DFT results

* CsSnSbTe3 (P21/m): r2SCAN+rVV10 cell volume 477.4 Å³, number of atoms in the cell 12